Computed values

TlRu₂(P₂O₇)₂ (P-1, #2) was studied in r2SCAN, where its effective mass of electrons equals 13.00 mₑ. Within rVV10, C₂N₂S₃ (Pnma, #62) (at 6 GPa) (remark: doubtful) is found to have an effective mass of electrons of 0.66 mₑ. Within r2SCAN, ZnInF5 (C2/c) is found to have an effective mass of electrons of 0.47 mₑ. Within PBEsol, Cs₂CaMgSb₂ (P-4m2, #115) is found to have an effective mass of electrons of 0.19 mₑ. Within r²SCAN+rVV10, Fr2KTmCl6 (Fm-3m) is found to have an effective mass of electrons of 0.38 mₑ. Within r2SCAN, La₂CuSbS₅ (Ima2, #46) is found to have an effective mass of electrons of 0.94 mₑ. Within r²SCAN+U, cubic double perovskite Sr₂MnWO₆ is found to have an effective mass of electrons of 2.10 mₑ. Within HSE06, Hg₃Zn₂STe₄ (Cm, #8) is found to have an effective mass of electrons of 0.06 mₑ. Within mTASK, PbCdSTe (R3m) is found to have an effective mass of electrons of 0.21 mₑ. Within r2SCAN, Sr₅Mo₂N₇ (P-1, #2) is found to have an effective mass of electrons of 1.80 mₑ. K₅CuSbAs (R3m, #160) was studied in PBEsol, where its effective mass of electrons equals 0.20 mₑ. Within r2SCAN, BaAg(SeO₃)₂ (C2/c, #15) is found to have an effective mass of electrons of 8.60 mₑ. Na₂TlNbO₄ (I-42m, #121) was studied in r2SCAN, where its effective mass of electrons equals 0.65 mₑ. Within r2SCAN, RbKGa2H8 (R-3) is found to have an effective mass of electrons of 0.70 mₑ. Within r2SCAN, Sr₂Pb₂HoCu₃O₈ (P2₁/c, #14) is found to have an effective mass of electrons of 0.94 mₑ. Within r2SCAN, CaMg₂S₃ (Immm, #71) is found to have an effective mass of electrons of 0.46 mₑ. KBrCl2 (R-3m) was studied in mTASK, where its effective mass of electrons equals 2.15 mₑ. Within r²SCAN+D3(BJ), TlAlSSe (Pm) is found to have an effective mass of electrons of 0.30 mₑ. CsRbPtH₂ (R3m, #160) was studied in r2SCAN, where its effective mass of electrons equals 0.71 mₑ. Within r2SCAN, scheelite CaCrO₄ is found to have an effective mass of electrons of 2.60 mₑ. Within PBEsol, rock-salt NaF (Fm-3m, #225) (+1.6% biaxial strain in the (001) plane, other dimensions held) is found to have an effective mass of electrons of 0.56 mₑ. Within SG4, MgBeSnPbP₄ (Aem2, #39) (remark: doubtful: the gap is so narrow that the bands may be inverted) is found to have an effective mass of electrons of 0.19 mₑ. K₃Na₃H₄F₂ (Cm, #8) was studied in r²SCAN+D3(BJ), where its effective mass of electrons equals 0.64 mₑ. Within r2SCAN, ErAcNpO₆ (P-31c, #163) is found to have an effective mass of electrons of 32.00 mₑ.